Formula; Space group; Method; Result
orthorhombic Ge2 Hf1 O8 Ti1; Pmmm, orthorhombic; DFT-PBEsol; "cell volume 125.7 Å³; number of atoms in the cell 12"
cubic Cu3 Pa1 Se4; P-43m, cubic; DFT (r2SCAN); cell volume (8 atoms) 201.9 Å³
monoclinic Bi2 La4 Sb2 Sc1 Zr3; C2, monoclinic; PET-OMat-S (machine-learned potential); "cell volume 696.4 Å³; number of atoms in the cell 24"
orthorhombic Au1 Ca1; Cmcm, orthorhombic; WC; "cell volume 218.4 Å³; number of atoms in the cell 8"
tetragonal Br1 Cl1 K1; I4/mmm, tetragonal; r2SCAN+rVV10; "cell volume 387.2 Å³; number of atoms in the cell 12"
orthorhombic Cr2 W1; Fmmm, orthorhombic; HSEsol+SOC; cell volume (12 atoms) 150.7 Å³
hexagonal Cl2 In1 P2 V1; P-6m2, hexagonal; vdW-DF-cx; cell volume (Z = 1) 130.2 Å³
cubic Au1 Ca1 Sb1 Sr1; F-43m, cubic; DFT (LDA); "cell volume (16 atoms) 418.2 Å³; volume per atom 26.14 Å³"
tetragonal Eu1 F6 Na1 Rb2; I4/m, tetragonal; DFT (r2SCAN); cell volume (20 atoms) 353.6 Å³
OsBrF5; P4/n; DFT (r2SCAN); "cell volume (14 atoms) 254.2 Å³; volume per atom 18.16 Å³"
rhombohedral Ba2 Cu1 Ir1; R3m, rhombohedral; mBEEF; "cell volume (hexagonal axes) 427.0 Å³; number of formula units Z 3; volume per atom 35.59 Å³"
monoclinic Rh1 Te3; C2/m, monoclinic; r2SCAN+D4; "cell volume 441.6 Å³; number of atoms in the cell 16"
VCoGa8; Pm-3m; DFT (r2SCAN); "cell volume 174.0 Å³; number of atoms in the cell 10; volume per atom 17.40 Å³"
cubic Ge1 Li1 Ru1 Ta1; F-43m, cubic; SCAN; cell volume (16 atoms) 220.1 Å³
β-GaO(OH); Pmn21; DFT (r2SCAN); "cell volume 63.04 Å³; number of atoms in the cell 8"
cubic Br6 Cs2 Er1 In1; Fm-3m, cubic; r2SCAN+rVV10; "cell volume 1584 Å³; number of formula units Z 4; volume per atom 39.61 Å³"